DFT results

## AlB2-type vanadium diboride
PET-MAD-S 1.6 (machine-learned potential) results
cell volume V: 23.16 Å³
number of atoms in the cell: 3

## Ta3Si4 (I4/mmm)
r2SCAN results
cell volume V (Z = 2): 212.3 Å³

## barium zirconium oxide (R3̄c, No. 167)
PBEsol results
cell volume V (hexagonal axes, Z = 6): 437.8 Å³
volume per atom: 14.59 Å³

## CsTa₁₃GaBi₄ (P4mm, No. 99)
r2SCAN results
cell volume V (19 atoms): 449.0 Å³
volume per atom: 23.63 Å³

## MgVO₂ (P4/mmm, No. 123)
r2SCAN+U results
cell volume V (Z = 3): 117.0 Å³
volume per atom: 9.750 Å³

## Sc₃PdC₄ (Immm, No. 71)
r2SCAN results
cell volume V (Z = 2): 188.2 Å³
volume per atom: 11.76 Å³

## CoCu (P3m1)
EAM (force field) results
cell volume V (4 atoms): 46.04 Å³
volume per atom: 11.51 Å³

## CaBi₂S₄ (R3̄m, No. 166)
r2SCAN+rVV10 results
cell volume V (hexagonal axes): 532.8 Å³
number of formula units Z: 3
volume per atom: 25.37 Å³